Computed values

- MgCoMn$_2$ (F-43m, cubic): PBEsol+SOC (remark: not the ground state) density of states within about 0.2 eV of the Fermi level 1.026 states/eV per atom, largest spin moment on one atom 3.402 μB, largest orbital moment on one atom, in size 0.073 μB
- GdCuOSe (P4/nmm), +2.25% uniaxial strain along [100]: GGA-PBEsol (remark: without LO-TO splitting) highest zone-center phonon frequency 488 cm-1
- dinickel boride (Ni$_2$B) (Fm-3m, cubic), (1 1 1)-oriented surface, t$_{film}$ = 8.3 Å: HSE work function 4.75 eV
- Fr$_6$H$_5$F (C2/m, monoclinic): r2SCAN+rVV10 energy above hull 1 meV/atom, density 5.92 g/cm³, formation energy with spin-orbit coupling -0.664 eV/atom
- Y6BeBr10 (P-1): r2SCAN+rVV10 site moments (Be) -0.04 μB
- lanthanum zirconate (La$_2$Zr$_2$O$_7$) (C2/m, monoclinic): HSE calculated least direct gap 5.74 eV, calculated band gap with spin-orbit coupling 5.63 eV
- gamma-yttrium pyrosilicate (P2$_1$/c, monoclinic), Si self-interstitial (Si$_{i}$): HSE transition level above valence band (+4/+2) 3.12 eV, transition level below conduction band (+4/+2) 3.61 eV, transition level above valence band (+2/+1) 4.00 eV, transition level below conduction band (+2/+1) 2.73 eV, transition level above valence band (+1/0) 4.38 eV, transition level below conduction band (+1/0) 2.34 eV
- Sr3(BO3)P (P63/mmc), P vacancy, in the growth that favours it most: r2SCAN with HSE06 band edges formation energy with Fermi level in mid gap 1.29 eV
- Ca$_5$B$_3$O$_9$F (Cm, monoclinic), Ca vacancy (V$_{Ca}$), 4b (0.11, 0.38, 0.29): r2SCAN with HSE06 band edges zero phonon line (electron capture at charge -1) 4.11 eV, relaxation energy (electron capture at charge -1) 1.56 eV, mean phonon energy (electron capture at charge -1) 81 meV, classical barrier to nonradiative capture (electron capture at charge -1) 1.04 eV, emission peak if radiative (electron capture at charge -1) 2.55 eV, emission width at 300 K (electron capture at charge -1) 0.87 eV
- Ru$_2$NiSc$_4$ (R-3m, rhombohedral): r²SCAN resistivity times mean free path along worst axis 31.2 ×10⁻¹⁶ Ω m²
- CdCu$_2$SiS$_2$Se$_2$ (Fmm2, orthorhombic): r²SCAN lowest optical phonon at the zone centre (negative if imaginary) 51.23 cm⁻¹
- Ba5Au2In (I4/mcm): r²SCAN mean Bader basin volume (Ba) 35.4 Å³, mean Bader basin volume (Au) 40.8 Å³, mean Bader basin volume (In) 63.4 Å³
- ordered CdTe$_{0.75}$Se$_{0.25}$ (Pmm2, orthorhombic): r2SCAN+rVV10 mean Bader basin volume (Cd) 24.0 Å³, mean Bader basin volume (Te) 44.0 Å³, mean Bader basin volume (Se) 35.8 Å³
- NiMn$_2$ (Pnma, orthorhombic), (0 1 3)-oriented surface: r²SCAN surface energy 1.80 J/m2
- NbRu5 (Cmmm): r2SCAN+rVV10 density of states within about 0.2 eV of the Fermi level 0.996 states/eV per atom
- Sn$_5$Pb$_5$Se$_9$S (Pmc2$_1$, orthorhombic): vdW-DF3-opt2 barrier to sliding 3.75 meV/Å²
- Ga$_2$CuNiPd$_4$ (P4/mmm, tetragonal): HSE (remark: without LO-TO splitting) highest zone-center phonon frequency 232 cm-1
- HfCu5Al7 (Imm2): r²SCAN elastic constant (C44) 86.8 GPa, elastic constant (C55) 74.7 GPa, elastic constant (C66) 75.3 GPa
- Na$_3$YP$_2$O$_8$ (C2/m, monoclinic): r²SCAN energy above hull 11 meV/atom, cohesive energy 5.40 eV/atom, density 3.33 g/cm³
- TiPd2Zn (I4/mmm): r²SCAN mean Bader basin volume (Ti) 9.8 Å³, mean Bader basin volume (Pd) 17.9 Å³, mean Bader basin volume (Zn) 12.6 Å³
- HfGaInCl$_6$ (P312, trigonal): r2SCAN+rVV10 hole mass (in the ab plane) 1.1 m_e, hole mass (along c) 8.4 m_e
- Fm-3m TiN(100) on Fm-3m PbSe(100): r2SCAN+rVV10 shortest distance across 2.87 Å
- MnMg$_3$H$_7$ (P6$_3$/mmc, hexagonal): r²SCAN electrons per atom (filled shells, Mn 3d) 6.6, band centre from the valence band top (filled shells, Mn 3d) -0.98 eV, electrons per atom (filled shells, H 1s) 1.5, band centre from the valence band top (filled shells, H 1s) -4.55 eV
- Ruddlesden–Popper V$_3$Sr$_4$O$_{10}$: r²SCAN magnetisation 0.17 T, spin polarisation at Fermi level 97 %
- Ni3Sn-type Rh$_3$Mo: r²SCAN (remark: without LO-TO splitting) highest zone-center phonon frequency 238 cm-1
- Au$_2$LaSrSb$_2$ (P-3m1, trigonal): r²SCAN volume 27.8 Å³/atom
- Ni$_3$TlK$_2$F$_{12}$ (R-3m, rhombohedral): r2SCAN+U field gradient Vzz (Ni) -2.32 ×10²¹ V/m², quadrupole coupling size (Ni) 9.10 MHz, highest NQR line (Ni) 4.64 MHz
- rhombohedral CaGa$_2$As$_2$(10-14)/tetragonal BaTiO$_3$(100): r2SCAN+rVV10 with HSE06 band edges valence offset (film less substrate) 3.98 eV, conduction offset (film less substrate) 1.10 eV
- AlWMoTi$_3$ (I4/mmm, tetragonal): DFT-LDA (remark: doubtful: it includes the strain energy of another functional's geometry) formation energy -0.19 eV/atom
- tetragonal MoSi$_2$(001)/rhombohedral SrZrN$_2$(10-14) interface: r2SCAN+rVV10 (remark: this method failed a lab check: work of separation) work of separation 1.46 J/m²
- Nb14RhZn (Cmmm): r²SCAN absorption of a small sphere in water (400 to 700 nm) 13 μm²/μm³, absorption of a small sphere in water (700 to 1350 nm) 3.2 μm²/μm³
- Zn$_3$Y (Pnma, orthorhombic), (0 0 1)-oriented surface, t$_{film}$ = 9.9 Å: HSE work function 3.19 eV